According to r²SCAN, Hf2AuGa2 in P4/mbm has a formation energy of -0.58 eV atom⁻¹.
According to r²SCAN+SOC, electrons in Sb2Se3 in C2/m (remark: The undoped crystal's own electrons and holes change the coefficient by 10 μV/K or more up to 10¹⁸ per cm³ at 600 K and up to 10¹⁹ at 900 K, and the second set's often at heavier doping and lower temperature too. Those values hang on the gap, and on giving electrons and holes the same relaxation time. r2SCAN usually makes a gap too narrow. HSE06 gives these bands a gap of 0.75 eV) has an absolute Seebeck coefficient S(T = 300 K) at doping level N = 1e+18 cm⁻³ of -398 uV/K, an absolute Seebeck coefficient S(T = 300 K) at doping level N = 1e+19 cm⁻³ of -226 uV/K, an absolute Seebeck coefficient S(T = 300 K) at doping level N = 1e+20 cm⁻³ of -119 uV/K and an absolute Seebeck coefficient S(T = 300 K) at doping level N = 1e+21 cm⁻³ of -21 uV/K.